First-principles data

Formula; Symmetry; Method; Remark; Result
AgO8P2Sr2; C2/m; r²SCAN and HSE06; -; "ε_∞ 3.06; ionic contribution to the dielectric constant 4.45; optical refractive index 1.75; birefringence 0.290; below-gap reflectance 0.074; electronic polarisability 18.8 Å³ per formula unit"
ordered Sr0.5Ca1.5Cu; P4mm; PET-MAD-S 1.6 (machine-learned potential); without LO-TO splitting; highest Γ-point phonon frequency 179 1/cm
BiCd2Rb2Sb; P4mm; PBEsol; -; E_form -0.35 eV/atom
N6NpSr3Zr2; C2/m; HSE06; -; calculated band gap 0.92 eV